ML WSe₂/Re(101̄0) was studied in r2SCAN+rVV10, where its unrelaxed work of separation equals 1.325 J/m², its spacing equals 2.435 Å, its work function of the contact equals 4.850 eV and its change of vacuum level on adding the sheet equals -0.639 eV. Within r2SCAN+rVV10, ML WSi₂N₄/Y(0001) (remark: the sheet didn't stay whole) is found to have a unrelaxed work of separation of 2.174 J/m², a spacing of 2.622 Å, a work function of the contact of 3.167 eV and a change of vacuum level on adding the sheet of 0.810 eV. Within r2SCAN+rVV10, ML HfSe₂/Au(110) is found to have a unrelaxed work of separation of 0.720 J/m², a spacing of 2.507 Å, a work function of the contact of 5.019 eV and a change of vacuum level on adding the sheet of -0.129 eV. ML ZrNCl/Os(101̄0) was studied in r2SCAN+rVV10, where its unrelaxed work of separation equals 0.552 J/m², its spacing equals 2.69 Å, its work function of the contact equals 5.10 eV and its change of vacuum level on adding the sheet equals -0.417 eV. monolayer ZrS3 on TiN(110) was studied in r2SCAN+rVV10 (remark: the sheet didn't stay whole), where its unrelaxed work of separation equals 2.710 J/m², its spacing equals 2.319 Å, its work function of the contact equals 3.055 eV and its change of vacuum level on adding the sheet equals 1.943 eV.